TiPt₃Al [C2/c, #15] | r²SCAN | magnitude of e²qQ/h at the Al site: 2.42 MHz | highest NQR transition frequency for Al: 0.701 MHz
Ag₅Li₃ [P4/mmm, #123], (110) plane strained biaxially by +0.5% | GGA-PBEsol | calculated E_g: 0.0 eV
NbNiPd [Cmcm, #63] | r²SCAN | C11: 285 GPa | C12: 182 GPa | C13: 147 GPa | C22: 329 GPa | C23: 141 GPa | C33: 373 GPa
BaMgAsBr [P4/nmm], -1% biaxial strain in the (110) plane | HSE06 | wavenumber of the lowest-lying optical phonon at the Brillouin zone centre (negative if imaginary): 43.14 cm⁻¹
titanium disilicide (010) [Cmcm]/orthorhombic SrCaSn(100) interface | r2SCAN+rVV10 (remark: this method failed a lab check: work of separation) | ideal work of separation: 1.36 J/m²
Zr₂Co₃Si [P6₃/mmc, #194] | r²SCAN | imaginary part of the interband dielectric function at 0.5 eV: 64 | imaginary part of the interband dielectric function at 0.75 eV: 53 | imaginary part of the interband dielectric function at 1 eV: 53 | imaginary part of the interband dielectric function at 1.25 eV: 43 | imaginary part of the interband dielectric function at 1.5 eV: 39 | imaginary part of the interband dielectric function at 2 eV: 24
CaGa₂O₄ [Pna2₁, #33], Si replacing Ga (SiGa), 4a site (0.09, 0.69, 0.67), most favorable growth conditions for the defect | r2SCAN with HSE06 band edges (remark: further charges may be stable) | formation energy for E_F in the middle of the band gap: -1.10 eV
AcFePH [P4/nmm, #129] | r²SCAN | 6d-projected electron count per Ac site in the occupied bands: 2.1 | 5f-projected electron count per Ac site in the occupied bands: 0.5 | centroid of the occupied Ac 5f PDOS (E_F = 0): -3.46 eV | 3d-projected electron count per Fe site in the occupied bands: 6.7 | centroid of the occupied Fe 3d PDOS (E_F = 0): -2.90 eV | 3p-projected electron count per P site in the occupied bands: 3.9
amorphous (Ta₂O₅)₀.₄₃₄(HfO₂)₀.₃₅₇(Al₂O₃)₀.₁₁₆(TiO₂)₀.₀₉₃ | r2SCAN with HSE06's shift (remark: a learned potential made the glass) | calculated band gap energy by the Tauc method: 4.680 eV | n at 633 nm: 2.037
Nb2MoO8 [Cmm2] | PET-OMat-S (machine-learned potential) | wavenumber of the lowest-lying optical phonon at the Brillouin zone centre (negative if imaginary): -259.3 cm⁻¹
Hf₃VIn₂C₂ [P3m1, #156] | r²SCAN (remark: metallic, and in good metals electrons carry most of the heat) | K/μ: 1.33 | longitudinal elastic wave velocity (v_l): 5.00 km s⁻¹ | transverse sound velocity: 3.06 km s⁻¹ | v_m: 3.38 km s⁻¹ | Debye characteristic temperature: 394 K | minimal lattice thermal conductivity (k_min): 0.95 W/(m·K)
NiAgCu₆ [P2/m, #10] | r²SCAN | min. Cu–1NN distance: 2.457 angstrom | distance from copper to the furthest atom in its first coordination sphere: 2.677 angstrom
Sc₂MgGeP₄ [Pm, #6] | r2SCAN+rVV10 | volume: 20 Å³ per atom
Co₄AuGa₅ [P4/mmm, #123] | r²SCAN | d(log moment)/d(log volume): 1.95 | bulk modulus B: 161 GPa
Zn₃BeSe₄ [I4̄2m, #121], for T = 600 K | r²SCAN | lattice thermal conductivity along the a axis: 6.9 W/(m·K) | lattice thermal conductivity along [010]: 6.9 W/(m·K) | LTC along the c-axis: 6.6 W/(m·K)
AuZn₁₂Ga₆ [R3̄, #148] | r²SCAN | worst-axis resistivity scaling figure of merit ρ_0 × λ: 19.9 ×10⁻¹⁶ Ω m²